{"compound": "BaSrAuBi", "space_group": "F-43m", "method": "DFT-r2SCAN", "elastic constant C44 [GPa]": 12.23, "Poisson's ratio (Hill average)": 0.291, "longitudinal speed of sound in a polycrystal [km/s]": 2.753, "transverse speed of sound in a polycrystal [km/s]": 1.495, "elastic Debye temperature [K]": 153.2}
{"compound": "Al1 Au1 Mg2 Te4", "space_group": "#121", "system": "constrained to the Mg₂AgAlTe₄ lattice", "method": "MACE-MPA-0 (machine-learned potential)", "elastic constant C44 [GPa]": 16.22, "Poisson's ratio (Hill average)": 0.361, "longitudinal speed of sound in a polycrystal [km/s]": 3.342, "transverse speed of sound in a polycrystal [km/s]": 1.558, "elastic Debye temperature [K]": 162.8}
{"compound": "YCuSe2", "space_group": "R-3m", "method": "DFT (LDA)", "elastic constant C44 [GPa]": -1.97}
{"compound": "As2 Li2 Th1", "space_group": "#164", "method": "PET-OMat-S (machine-learned potential)", "elastic constant C44 [GPa]": 30.25, "Poisson's ratio (Hill average)": 0.223, "longitudinal speed of sound in a polycrystal [km/s]": 4.096, "transverse speed of sound in a polycrystal [km/s]": 2.445, "elastic Debye temperature [K]": 285.7}
{"compound": "Cs1 F6 U1", "space_group": "#148", "method": "HISS", "elastic constant C44 [GPa]": 2.99, "largest spin moment on one atom [μB]": 0.855, "Poisson's ratio (Hill average)": 0.231, "longitudinal speed of sound in a polycrystal [km/s]": 1.755, "transverse speed of sound in a polycrystal [km/s]": 1.039, "elastic Debye temperature [K]": 124.5}
{"compound": "C4 Ge1 Sn5", "space_group": "#82", "method": "PET-MAD-S 1.6 (machine-learned potential)", "elastic constant C44 [GPa]": 83.16, "Poisson's ratio (Hill average)": 0.254, "Vickers hardness (empirical estimate) [GPa]": 9.428, "longitudinal speed of sound in a polycrystal [km/s]": 5.372, "transverse speed of sound in a polycrystal [km/s]": 3.087, "elastic Debye temperature [K]": 388.8}
{"compound": "Hf2 N4 Nb1 Zr1", "space_group": "#156", "method": "MACE-MPA-0 (machine-learned potential)", "elastic constant C44 [GPa]": 142.5, "Poisson's ratio (Hill average)": 0.265, "longitudinal speed of sound in a polycrystal [km/s]": 6.831, "transverse speed of sound in a polycrystal [km/s]": 3.864, "elastic Debye temperature [K]": 566.5}
{"compound": "Mg2 Ti2 Zr1", "space_group": "#139", "method": "PET-OMAD-S (machine-learned potential)", "remark": "doubtful: it relaxed to a cell whose proportions differ from the given one's by over 8%", "elastic constant C44 [GPa]": 51.90, "Poisson's ratio (Hill average)": 0.344, "longitudinal speed of sound in a polycrystal [km/s]": 4.824, "transverse speed of sound in a polycrystal [km/s]": 2.350, "elastic Debye temperature [K]": 290.9}